Crystal & Symmetry & Method & Result \\
\hline
cubic In$_5$Se$_8$ & No. 216 & r²SCAN+rVV10 & energy above hull 62 meV/atom; cohesive energy 3.27 eV/atom; states at Fermi level 0.80 per eV per atom; unenhanced Sommerfeld coefficient 24.4 mJ/(mol K²); density 5.77 g/cm³ \\
trigonal IrPt$_2$ & No. 164 & PET-OMAD-S (machine-learned potential) & entropy at 298.15 K 114.96 J/(mol K) \\
La2Pt3Al4Sn & P-4m2 & r²SCAN & energy above hull 71 meV/atom; cohesive energy 5.29 eV/atom; states at Fermi level 0.57 per eV per atom; unenhanced Sommerfeld coefficient 13.5 mJ/(mol K²); density 8.87 g/cm³; formation energy with spin-orbit coupling -1.029 eV/atom \\
monoclinic TaNi$_2$Se$_6$ & No. 12 & r²SCAN+rVV10 & energy above hull 79 meV/atom; cohesive energy 4.30 eV/atom; states at Fermi level 0.35 per eV per atom; unenhanced Sommerfeld coefficient 7.38 mJ/(mol K²); density 6.95 g/cm³; formation energy with spin-orbit coupling -0.482 eV/atom \\